Ta3WMo(010) surface [C2/m, No. 12], 9.1 Å film by vdW-DF2 (remark: doubtful: it includes the strain energy of another functional's geometry) → E_surf 2.22 J m-2
AgAlTeS [I212121] by r2SCAN+rVV10 → shortest Al–S bond length 2.27 angstrom, shortest Al–Te bond length 2.59 angstrom, shortest Ag–S bond length 2.61 angstrom
Ca2BiF(10-4) surface [P2_1/c, No. 14] by r2SCAN+rVV10 → E_surf 0.58 J m-2
Ba6Sr5Ca [Immm, No. 71] by DFT (r2SCAN) → μ_Ca 0.03 Bohr magnetons
P42/nmc Zn3P2(100) on Fm-3m SrF2(110) by r2SCAN+rVV10 with HSE06 band edges → valence band offset (film relative to the substrate) 5.86 eV, conduction band offset (film relative to the substrate) -2.04 eV
Au2Cu8Si(100) surface [C2/m, No. 12], 6.3 Å film by HISS → vacuum work function 4.45 eV
La4RhLi3 [Pmm2, No. 25], on the lattice of La4RhCu3 by DFT (r2SCAN) → density of states N(E) averaged over approximately EF ± 0.2 eV 0.908 states/eV per atom, Hill-averaged shear modulus GH 5.66 GPa, Young's modulus (Voigt–Reuss–Hill average) 16.17 GPa, νH 0.428, polycrystalline longitudinal sound velocity 2.819 km s⁻¹, shear sound speed (polycrystalline) 0.997 km s⁻¹
ZnZrO3 [Pnma, No. 62] by M11 → theoretical band gap 11.02 eV